Computed values

r²SCAN predicts that the (20-1) surface of La2O2(SO4) (C2/c) (ending in 2 O over O) has a calculated E<sub>g</sub>,surf of 4.90 eV.
r²SCAN gives a (110)-oriented surface of K<sub>3</sub>ZnH<sub>5</sub> (I4/mcm, No. 140) (half a layer of K<sub>2</sub>H<sub>2</sub> termination above K) a calculated E<sub>g</sub>,surf of 3.35 eV.
r²SCAN+rVV10 predicts that the (001) surface of Rb2WS4 (Pnma) (ending in Rb over 2 S) has a calculated E<sub>g</sub>,surf of 2.18 eV.
r²SCAN gives a (100)-oriented surface of Ta<sub>2</sub>Ni<sub>3</sub>S<sub>8</sub> (Pbam, No. 55) (S termination above Ni, S, S, Ta and S) a calculated E<sub>g</sub>,surf of 0.58 eV.
r²SCAN predicts that the (110) surface of ZrGe2O6 (C2/c) (ending in GeO2 over O) has a calculated E<sub>g</sub>,surf of 4.19 eV.
r²SCAN gives a (001)-oriented surface of Hf<sub>2</sub>Pd<sub>2</sub>InSb (I-42d, No. 122) (half a layer of Pd termination above Hf<sub>2</sub>InSb) a calculated E<sub>g</sub>,surf of 0.00 eV.
r²SCAN+U+rVV10 gives the (20-1) face of alpha-MnC2O4·2H2O (terminated by 2 H, with O and MnC2O4 beneath) a calculated E<sub>g</sub>,surf of 2.56 eV.
r²SCAN predicts that a (101)-oriented surface of Ti<sub>2</sub>Pt<sub>2</sub>AlSb (I-42d, No. 122) (half a layer of Pt termination above TiSb) has a calculated E<sub>g</sub>,surf of 0.11 eV.
r²SCAN+rVV10 predicts that a (110)-oriented surface of Pb<sub>2</sub>CdO<sub>2</sub>Cl<sub>2</sub> (C2/m, No. 12) (Cl termination above PbO) has a calculated E<sub>g</sub>,surf of 2.73 eV.
r²SCAN+rVV10 gives a (001)-oriented surface of C<sub>14</sub>H<sub>14</sub>MnN<sub>2</sub>O<sub>5</sub>S<sub>2</sub> (C2/c, No. 15) (H (out of CHS) termination above half a layer of H, CS (out of CHS), H, C, 2 C, O, CH, C, HO, C, N, H, H, MnO, H, H, N, C, HO, C, CH, O, 2 C, C, H and CHS) a calculated E<sub>g</sub>,surf of 1.72 eV.
r²SCAN gives the (11-1) surface of Cd5ZnO6 (C2/m) (ending in O over 2 Cd) a calculated E<sub>g</sub>,surf of 0.20 eV.
r²SCAN+rVV10 gives the (010) surface of Cs3AsSe4 (Pnma) (ending in Cs over Se) a calculated E<sub>g</sub>,surf of 1.79 eV.
r²SCAN predicts that the (010) surface of Ca2LaSbO6 (P21/c) (ending in O over O and O) has a calculated E<sub>g</sub>,surf of 3.15 eV.
r²SCAN predicts that a (01-15)-oriented surface of AuGaO<sub>2</sub> (R-3m, No. 166) (half a layer of Au termination above O) has a calculated E<sub>g</sub>,surf of 0.00 eV.
r²SCAN gives a (21-34)-oriented surface of HfNb<sub>3</sub>O<sub>6</sub> (R-3, No. 148) (Hf<sub>0.5</sub>Nb<sub>0.5</sub>O<sub>2</sub> (out of HfNb<sub>3</sub>O<sub>6</sub>) termination above Hf<sub>0.5</sub>Nb<sub>2.5</sub>O<sub>4</sub> (out of HfNb<sub>3</sub>O<sub>6</sub>) and HfNb<sub>3</sub>O<sub>6</sub>) a calculated E<sub>g</sub>,surf of 1.27 eV.
r²SCAN predicts that a (100)-oriented surface of CuAlTeO<sub>6</sub> (P4<sub>2</sub>nm, No. 102) (3 O termination above CuAlTe, pattern: 1 of 2 that end so) has a calculated E<sub>g</sub>,surf of 0.50 eV.